Computed values

Mg$_2$Pt$_2$In intermetallic in C2/c, No. 15 by r2SCAN meta-GGA => ħω_p 4.21 eV, square root of the mean-square Fermi velocity 6.86 ×10⁵ m/s, electrical resistivity times electron MFP 20.9 ×10⁻¹⁶ Ω m², lowest Drude plasma frequency 3.47 eV, max. plasma freq. 5.04 eV, ρλ along the most favorable axis 15.7 ×10⁻¹⁶ Ω m²
La$_6$Ru$_2$Ga intermetallic in C2/m, No. 12 by r2SCAN meta-GGA => ħω_p 3.07 eV, square root of the mean-square Fermi velocity 3.26 ×10⁵ m/s, electrical resistivity times electron MFP 17.9 ×10⁻¹⁶ Ω m², lowest Drude plasma frequency 2.85 eV, max. plasma freq. 3.27 eV, ρλ along the most favorable axis 16.0 ×10⁻¹⁶ Ω m²
Rh$_3$Ir$_4$Pt$_2$ intermetallic in C2/m, No. 12 by r2SCAN meta-GGA => ħω_p 6.63 eV, square root of the mean-square Fermi velocity 4.57 ×10⁵ m/s, electrical resistivity times electron MFP 5.52 ×10⁻¹⁶ Ω m², lowest Drude plasma frequency 6.13 eV, max. plasma freq. 6.97 eV, ρλ along the most favorable axis 5.03 ×10⁻¹⁶ Ω m²
lanthanum magnesium phosphide (La$_2$MgP$_2$) in P4/mbm, No. 127 by r2SCAN meta-GGA => ħω_p 1.64 eV, square root of the mean-square Fermi velocity 4.73 ×10⁵ m/s, electrical resistivity times electron MFP 89.4 ×10⁻¹⁶ Ω m², lowest Drude plasma frequency 1.62 eV, max. plasma freq. 1.68 eV, ρλ along the most favorable axis 83.2 ×10⁻¹⁶ Ω m²
HoIr3B2 in P6/mmm by r2SCAN meta-GGA => ħω_p 4.29 eV, square root of the mean-square Fermi velocity 5.83 ×10⁵ m/s, electrical resistivity times electron MFP 16.7 ×10⁻¹⁶ Ω m², lowest Drude plasma frequency 3.31 eV, max. plasma freq. 5.77 eV, ρλ along the most favorable axis 9.81 ×10⁻¹⁶ Ω m²
Ca$_3$LaPt$_2$ intermetallic in Pmc2$_1$, No. 26 by r2SCAN meta-GGA => ħω_p 2.01 eV, square root of the mean-square Fermi velocity 2.40 ×10⁵ m/s, electrical resistivity times electron MFP 31.5 ×10⁻¹⁶ Ω m², lowest Drude plasma frequency 1.78 eV, max. plasma freq. 2.12 eV, ρλ along the most favorable axis 27.3 ×10⁻¹⁶ Ω m²
La$_3$Mg$_4$Zn$_4$ intermetallic in Immm, No. 71 by r2SCAN meta-GGA => ħω_p 2.45 eV, square root of the mean-square Fermi velocity 2.71 ×10⁵ m/s, electrical resistivity times electron MFP 24.1 ×10⁻¹⁶ Ω m², lowest Drude plasma frequency 1.81 eV, max. plasma freq. 2.98 eV, ρλ along the most favorable axis 17.4 ×10⁻¹⁶ Ω m²
Ba$_3$Rh$_2$Bi$_4$ intermetallic in C2/m, No. 12 by r2SCAN+rVV10 => ħω_p 2.22 eV, square root of the mean-square Fermi velocity 3.62 ×10⁵ m/s, electrical resistivity times electron MFP 38.1 ×10⁻¹⁶ Ω m², lowest Drude plasma frequency 1.03 eV, max. plasma freq. 2.91 eV, ρλ along the most favorable axis 21.5 ×10⁻¹⁶ Ω m²
lanthanum telluride (La$_4$Te$_3$) in I$\bar{4}$3d, No. 220 by r2SCAN+rVV10 => ħω_p 1.17 eV, square root of the mean-square Fermi velocity 2.39 ×10⁵ m/s, electrical resistivity times electron MFP 91.4 ×10⁻¹⁶ Ω m²
cadmium bismuth antimonide (CdBiSb) in P$\bar{1}$, No. 2 by r2SCAN+rVV10 => ħω_p 4.45 eV, square root of the mean-square Fermi velocity 9.03 ×10⁵ m/s, electrical resistivity times electron MFP 25.5 ×10⁻¹⁶ Ω m², lowest Drude plasma frequency 2.39 eV, max. plasma freq. 5.53 eV, ρλ along the most favorable axis 17.1 ×10⁻¹⁶ Ω m²
nickel copper boride Ni5CuB2 in Immm, no. 71 by r2SCAN meta-GGA => ħω_p 4.28 eV, square root of the mean-square Fermi velocity 4.15 ×10⁵ m/s, electrical resistivity times electron MFP 11.6 ×10⁻¹⁶ Ω m², lowest Drude plasma frequency 3.82 eV, max. plasma freq. 4.83 eV, ρλ along the most favorable axis 9.22 ×10⁻¹⁶ Ω m²
Ba$_7$Al(BO$_3$)$_6$ in R$\bar{3}$, No. 148 by r2SCAN meta-GGA => ħω_p 0.42 eV, square root of the mean-square Fermi velocity 0.53 ×10⁵ m/s, electrical resistivity times electron MFP 164 ×10⁻¹⁶ Ω m², lowest Drude plasma frequency 0.41 eV, max. plasma freq. 0.44 eV, ρλ along the most favorable axis 150 ×10⁻¹⁶ Ω m²
Pd$_6$ZnAl intermetallic in Cmmm, No. 65 by r2SCAN meta-GGA => ħω_p 4.02 eV, square root of the mean-square Fermi velocity 4.17 ×10⁵ m/s, electrical resistivity times electron MFP 14.5 ×10⁻¹⁶ Ω m², lowest Drude plasma frequency 3.66 eV, max. plasma freq. 4.54 eV, ρλ along the most favorable axis 13.4 ×10⁻¹⁶ Ω m²
Hf3Co8Zn in R3m by r2SCAN meta-GGA => ħω_p 2.84 eV, square root of the mean-square Fermi velocity 2.02 ×10⁵ m/s, electrical resistivity times electron MFP 16.2 ×10⁻¹⁶ Ω m², lowest Drude plasma frequency 2.79 eV, max. plasma freq. 2.86 eV, ρλ along the most favorable axis 15.5 ×10⁻¹⁶ Ω m²
ScNiRhZn intermetallic in F$\bar{4}$3m, No. 216 by r2SCAN meta-GGA => ħω_p 3.77 eV, square root of the mean-square Fermi velocity 3.72 ×10⁵ m/s, electrical resistivity times electron MFP 15.2 ×10⁻¹⁶ Ω m²
SrCo$_4$Al$_8$ intermetallic in I4/mmm, No. 139 by r2SCAN meta-GGA => ħω_p 3.61 eV, square root of the mean-square Fermi velocity 4.18 ×10⁵ m/s, electrical resistivity times electron MFP 18.5 ×10⁻¹⁶ Ω m², lowest Drude plasma frequency 3.39 eV, max. plasma freq. 3.72 eV, ρλ along the most favorable axis 18.4 ×10⁻¹⁶ Ω m²